Ba3PaV2O9 (Cm)
functional: r²SCAN+U
V–O nearest-neighbor distance: 1.82 Å
Pa–O nearest-neighbor distance: 2.14 Å
Ba–O nearest-neighbor distance: 2.82 Å

Rh4Cr3 (C2/m)
functional: r²SCAN
Cr–Rh nearest-neighbor distance: 2.61 Å

Np3FeK2O12 (P-1)
functional: r²SCAN+U
Np–O nearest-neighbor distance: 1.91 Å
Fe–O nearest-neighbor distance: 1.97 Å
K–O nearest-neighbor distance: 2.77 Å

TlAgBa4I2 (P2/m)
functional: r²SCAN+rVV10
Ba–Ag nearest-neighbor distance: 3.39 Å
Ba–Tl nearest-neighbor distance: 3.40 Å
Ba–I nearest-neighbor distance: 3.63 Å

NiLaO3 (I4/mcm)
functional: r²SCAN+U
Ni–O nearest-neighbor distance: 1.94 Å
La–O nearest-neighbor distance: 2.50 Å

SnCaSb (Cmcm)
functional: r²SCAN+rVV10
first-neighbor distance r(Sb–Sb): 3.10 Å
first-neighbor distance r(Sn–Sn): 3.14 Å
Ca–Sb nearest-neighbor distance: 3.16 Å

Mn4La2Ra2O11 (Cmmm)
functional: r²SCAN+U
Mn–O nearest-neighbor distance: 1.90 Å
La–O nearest-neighbor distance: 2.56 Å
Ra–O nearest-neighbor distance: 2.85 Å

La4SiAs2Se (P2/m)
functional: r²SCAN+rVV10
La–As nearest-neighbor distance: 3.05 Å
La–Si nearest-neighbor distance: 3.07 Å
La–Se nearest-neighbor distance: 3.11 Å

Ti6CSe2 (C2/m)
functional: r²SCAN
Ti–C nearest-neighbor distance: 2.13 Å
Ti–Se nearest-neighbor distance: 2.55 Å

Cu9ZrMg2 (R-3m)
functional: r²SCAN
first-neighbor distance r(Cu–Cu): 2.43 Å
Mg–Cu nearest-neighbor distance: 2.82 Å
Zr–Cu nearest-neighbor distance: 2.82 Å

VPO4·H2O (C2/c)
functional: r²SCAN+U
H–O nearest-neighbor distance: 1.01 Å
P–O nearest-neighbor distance: 1.53 Å
V–O nearest-neighbor distance: 1.93 Å

SnBa8Ge2 (C2/m)
functional: r²SCAN
Ba–Ge nearest-neighbor distance: 3.27 Å
Ba–Sn nearest-neighbor distance: 3.54 Å

Si5H8Cl4 (I-4)
functional: r²SCAN+rVV10
Si–H nearest-neighbor distance: 1.48 Å
Si–Cl nearest-neighbor distance: 2.09 Å
first-neighbor distance r(Si–Si): 2.35 Å

Ni-struvite (NH4NiPO4·6H2O)
functional: r²SCAN+U+rVV10
H–O nearest-neighbor distance: 0.98 Å
N–H nearest-neighbor distance: 1.02 Å
P–O nearest-neighbor distance: 1.54 Å
Ni–O nearest-neighbor distance: 2.04 Å

Co2Y3Si3 (Cmcm)
functional: r²SCAN
Co–Si nearest-neighbor distance: 2.34 Å
Y–Si nearest-neighbor distance: 2.88 Å

AlRbF4 (P4/mbm)
functional: r²SCAN
Al–F nearest-neighbor distance: 1.76 Å
Rb–F nearest-neighbor distance: 2.91 Å

Au7Ca3Si4 (Imm2)
functional: r²SCAN
Au–Si nearest-neighbor distance: 2.45 Å
first-neighbor distance r(Si–Si): 2.47 Å
first-neighbor distance r(Au–Au): 2.76 Å
Ca–Au nearest-neighbor distance: 2.99 Å
Ca–Si nearest-neighbor distance: 3.06 Å

C21H36O8 (P1)
functional: r²SCAN+rVV10
H–O nearest-neighbor distance: 0.97 Å
C–H nearest-neighbor distance: 1.09 Å
C–O nearest-neighbor distance: 1.21 Å
first-neighbor distance r(C–C): 1.49 Å

Ca9Bi3N2 (P-3m1)
functional: r²SCAN+rVV10
Ca–N nearest-neighbor distance: 2.35 Å
Ca–Bi nearest-neighbor distance: 3.47 Å

Pt5RhFe2 (Pbam)
functional: r²SCAN
Fe–Pt nearest-neighbor distance: 2.70 Å
Fe–Rh nearest-neighbor distance: 2.71 Å
first-neighbor distance r(Pt–Pt): 2.73 Å

Al2Ru2LaB (P4/mmm)
functional: r²SCAN
Ru–B nearest-neighbor distance: 2.11 Å
Ru–Al nearest-neighbor distance: 2.54 Å
La–B nearest-neighbor distance: 2.84 Å

In2S3 (Fddd)
functional: r²SCAN
In–S nearest-neighbor distance: 2.57 Å

Ba5P2O2 (Ima2)
functional: r²SCAN+rVV10
Ba–O nearest-neighbor distance: 2.49 Å
Ba–P nearest-neighbor distance: 3.19 Å

KMn2VCl8 (C2/m)
functional: r²SCAN+U+rVV10
V–Cl nearest-neighbor distance: 2.36 Å
Mn–Cl nearest-neighbor distance: 2.40 Å
K–Cl nearest-neighbor distance: 3.08 Å

Ca2SnO4 (Pccn)
functional: r²SCAN
Sn–O nearest-neighbor distance: 2.03 Å
Ca–O nearest-neighbor distance: 2.22 Å

layered perovskite Ta2LaRbO7
functional: r²SCAN
Ta–O nearest-neighbor distance: 1.78 Å
La–O nearest-neighbor distance: 2.69 Å
Rb–O nearest-neighbor distance: 3.15 Å

Al2Ga4Zn3 (P3m1)
functional: r²SCAN
Ga–Al nearest-neighbor distance: 2.71 Å
first-neighbor distance r(Al–Al): 2.79 Å
first-neighbor distance r(Ga–Ga): 2.79 Å
Zn–Al nearest-neighbor distance: 2.79 Å
first-neighbor distance r(Zn–Zn): 2.79 Å

RhPS (P213)
functional: r²SCAN
P–S nearest-neighbor distance: 2.15 Å
Rh–P nearest-neighbor distance: 2.35 Å

Np3ScCs4S8 (R-3m)
functional: r²SCAN+rVV10
Sc–S nearest-neighbor distance: 2.67 Å
Np–S nearest-neighbor distance: 2.80 Å
Cs–S nearest-neighbor distance: 3.45 Å

PdSrP (Pmc21)
functional: r²SCAN
Pd–P nearest-neighbor distance: 2.30 Å
Sr–P nearest-neighbor distance: 3.13 Å
Sr–Pd nearest-neighbor distance: 3.15 Å

Cu2NiSr (R3m)
functional: r²SCAN
Ni–Cu nearest-neighbor distance: 2.40 Å
first-neighbor distance r(Cu–Cu): 2.41 Å
Sr–Ni nearest-neighbor distance: 2.88 Å

FrKN4 (I41/amd)
functional: r²SCAN
first-neighbor distance r(N–N): 1.16 Å
K–N nearest-neighbor distance: 2.76 Å
Fr–N nearest-neighbor distance: 3.37 Å